formula & symmetry & functional & result \\
\hline
Mg$_4$Co$_2$NiZn & R$\bar{3}$m & SevenNet-l3i5 (machine-learned potential) & volume of the unit cell (hexagonal axes) 358.6 Å³; number of atoms in the cell 24 \\
α-cristobalite SiO$_2$ & P4$_3$2$_1$2 & rigid-ion Morse (force field) & volume of the unit cell 159.4 Å³; number of formula units Z 4 \\
AgGaTe$_2$ & R3m & vdW-DF-cx & volume of the unit cell (hexagonal axes, Z = 3) 374.9 Å³ \\
Ca$_4$Pt$_3$Ag & Pmm2 & r2SCAN & volume of the unit cell (Z = 1) 188.3 Å³; volume per atom 23.54 Å³ \\
ZnSnO2 & Imma & rev-vdW-DF2 & volume of the unit cell 276.1 Å³; number of atoms in the cell 16 \\
Rb$_8$Mn$_4$F$_{19}$ & P4mm & r²SCAN+U & volume of the unit cell (Z = 1) 586.8 Å³ \\
Mg$_2$ZnO$_3$ & C2/m & rigid-ion Morse (force field) & volume of the unit cell (24 atoms) 224.8 Å³ \\
CaFeO2Br & C2/m & r2SCAN & volume of the unit cell 346.8 Å³; number of atoms in the cell 20; volume per atom 17.34 Å³ \\